First-principles data

| crystal | space group | system | theory | result |
|---|---|---|---|---|
| SrPdO$_2$ | #63 | - | r2SCAN meta-GGA | Bader partial charge averaged over Sr sites 1.62 e; Bader partial charge averaged over Pd sites 0.66 e; Bader partial charge averaged over O sites -1.14 e |
| LaHfPt | #129 | - | r2SCAN meta-GGA | ρ 11.16 g cm⁻³; energy above the lowest-energy combination of other phases -45 meV/atom; atomization energy per atom 6.25 eV atom⁻¹; DOS(E$_F$) 0.75 per eV per atom |
| Ba$_2$CeWO$_6$ | #2 | - | r2SCAN+U | net spin moment 0.00 μ_B/atom |
| TaNb$_4$V | #164 | - | r2SCAN meta-GGA | product of resistivity and electron mean free path along the least favourable axis 9.88 ×10⁻¹⁶ Ω m²; current spin polarization 7 % |
| SnTaSe$_2$ | #5 | - | r2SCAN meta-GGA | C$_{abs}$/V of a small sphere in water (400–700 nm) 21 μm²/μm³; C$_{abs}$/V of a small sphere in water (700–1350 nm) 7.3 μm²/μm³ |
| Ni4GaGe3 | Pmc21 | - | r2SCAN meta-GGA | shortest Ni–Ge distance 2.37 Å; shortest Ni–Ga distance 2.45 Å |
| ordered RbI$_{0.625}$Br$_{0.375}$ | #166 | - | r2SCAN+rVV10 | ΔE$_{hull}$ 8 meV/atom; atomization energy per atom 2.95 eV atom⁻¹; ρ 3.56 g cm⁻³; DFT+SOC formation energy -1.796 eV atom⁻¹ |
| Ba3SrO4 | Pm-3m | electrons | r2SCAN + SOC | highest power factor normalised by the relaxation time at 300 K 11 ×10¹⁰ W/(m K² s); highest power factor normalised by the relaxation time at 600 K 30 ×10¹⁰ W/(m K² s); highest power factor normalised by the relaxation time at 900 K 54 ×10¹⁰ W/(m K² s) |
| Tl$_2$SnO$_3$ | #62 | n-type carriers | HSE06 + SOC | thermoelectric power (TEP) at 900 K with doping of 1e+18 per cubic centimetre -660 μV K⁻¹; thermoelectric power (TEP) at 900 K with doping of 1e+19 per cubic centimetre -463 μV K⁻¹; thermoelectric power (TEP) at 900 K with doping of 1e+20 per cubic centimetre -276 μV K⁻¹; thermoelectric power (TEP) at 900 K with doping of 1e+21 per cubic centimetre -106 μV K⁻¹ |
| CaY$_2$MoO$_6$ | #1 | - | HSE06 hybrid DFT | calculated direct band gap 2.03 eV |
| FeF3 | I41/amd | Co substituting for Fe, 1 in 8 | HSE12s | calculated widest gap in the density of states around E$_F$ 5.070 eV; calculated energy gap between occupied and unoccupied states 5.070 eV; total spin magnetic moment of the cell 1 μ_B; maximum site-projected spin moment 4.369 μ_B |
| Al$_5$C$_3$N | #186 | under uniaxial strain of -0.5% in the [11-20] direction | rev-vdW-DF2 | calculated lowest direct band-gap energy E$_{dir}$ 1.668 eV |